* SrCu2Se2 (space group #62): r²SCAN volume of the conventional unit cell 408.2 Å³, number of atoms in the cell 20
* Cd4Zn2S3Se3 (space group #12): GGA-PBEsol unit cell volume (Z = 2) 475.6 Å³, volume per atom 19.82 Å³
* ordered Ba0.5Sr0.5TiO3 (space group #99): GGA-PBEsol unit-cell volume (10 atoms) 122.9 Å³
* Ni3In2Bi2 (space group #12): GGA-PBE volume of the unit cell (14 atoms) 278.0 Å³, volume per atom 19.86 Å³
* MnZn3Te4 (space group #111): HSE unit cell volume (Z = 1) 239.2 Å³
* K2BiIO6 (space group Fm-3m): r²SCAN unit-cell volume 587.0 Å³, number of atoms in the cell 40
* B2 RuTi: optB88-vdW conventional cell volume 29.29 Å³, number of formula units Z 1, volume per atom 14.64 Å³
* Fe4AlSi8 (space group P4/mmm): r²SCAN cell volume (Z = 2) 333.6 Å³
* ordered Mo0.5W0.5Co2 (space group #216): PET-OMat-S (machine-learned potential) cell volume V 287.8 Å³, number of atoms in the cell 24
* ordered GaSb0.2As0.8 (space group #119): MS-PBEl unit cell volume 490.7 Å³, number of atoms in the cell 20
* W (space group #229): r²SCAN volume of the conventional unit cell 31.45 Å³, number of atoms in the cell 2
* Ca3Pd8Au (space group #160): r²SCAN cell volume (hexagonal axes) 653.8 Å³, number of formula units Z 3
* Li4Ca5Pt4 (space group #87): r²SCAN unit-cell volume (Z = 2) 550.9 Å³
* CsAgInF6 (space group Imma): r²SCAN volume of the conventional unit cell (Z = 4) 677.2 Å³, volume per atom 18.81 Å³
* B2 RuAl: AM05 conventional cell volume (2 atoms) 26.47 Å³
* RhIr2Sn4 (space group C2/m): r²SCAN volume of the conventional unit cell 296.8 Å³, number of formula units Z 2